Calculated properties

Calculations on Hf2Nb2Pd (I4/mmm) with r2SCAN meta-GGA yield an elastic constant (C11) of 236 GPa, an elastic constant (C12) of 116 GPa, an elastic constant (C13) of 115 GPa, an elastic constant (C33) of 229 GPa, an elastic constant (C44) of 55.2 GPa and an elastic constant (C66) of 58.9 GPa.
Calculations on La2Ir4GaSn3 (P-4m2) with r2SCAN meta-GGA yield a unscreened plasma energy of free electrons of 3.59 eV, a least unscreened plasma energy over polarisations of 2.53 eV, a lowest plasmon of 14.19 eV, a sunlight absorbed by an opaque piece of 45 %, a daylight through a 10 nm film of 27 % and a width of hyperbolic range of 0.00 eV.
With r2SCAN+rVV10, we obtain for Ag3RuCl7 (Cm) a formation energy of -0.69 eV/atom.
Calculations on a missing nitrogen atom in Mg2GeSiN4 (Pmn21) (2a site, fractional coordinates 0, 0.64, 0.65, growth limit where the defect forms most readily) with r2SCAN with HSE06 band edges (remark: further charges may be stable) yield a formation energy with Fermi level at valence band top (charge +2) of -0.09 eV, a formation energy with Fermi level at valence band top (charge +1) of 0.17 eV, a formation energy with Fermi level at valence band top (charge 0) of 3.04 eV and a formation energy with Fermi level at valence band top (charge -1) of 6.44 eV.
With r2SCAN meta-GGA, we obtain for SrCaPdO3 (Imm2) a computed least direct gap of 1.04 eV.
Calculations on ScHfN (P3m1) with r2SCAN meta-GGA yield a bulk modulus of 139 GPa.
With HSE06 hybrid DFT, we obtain for pyrite-type magnesium ditelluride a computed least direct gap of 1.83 eV and a computed band gap with spin-orbit coupling of 1.72 eV.
With r2SCAN+rVV10, we obtain for Zr2CoNiSb2 (P-4m2) a density of states within about 0.2 eV of the Fermi level of 0.425 states/eV per atom.
With r2SCAN meta-GGA, we obtain for Y2Au on diamond(001) an interface energy of 2.80 J/m².
With r2SCAN+rVV10, we obtain for amorphous Sb17Te83 (remark: a learned potential made the glass; this method failed its lab check; its conductivities tend to be low) a Allen-Feldman thermal conductivity (100 K) of 0.144 W/(m K), a Allen-Feldman thermal conductivity (150 K) of 0.149 W/(m K), a Allen-Feldman thermal conductivity (200 K) of 0.151 W/(m K), a Allen-Feldman thermal conductivity (250 K) of 0.152 W/(m K), a Allen-Feldman thermal conductivity (400 K) of 0.153 W/(m K) and a Allen-Feldman thermal conductivity (500 K) of 0.154 W/(m K).
Calculations on Pd2MnAl (P4/mmm) with r2SCAN meta-GGA yield a plasma frequency of 5.80 eV, a rms Fermi velocity of 6.91 ×10⁵ m/s, a resistivity times mean free path of 11.1 ×10⁻¹⁶ Ω m², a lowest plasma frequency of 3.94 eV, a highest plasma frequency of 6.53 eV and a resistivity times mean free path along best axis of 9.24 ×10⁻¹⁶ Ω m².
Calculations on SnTeSe4 (C2/m) with r2SCAN+rVV10 yield a bulk modulus of 31 GPa.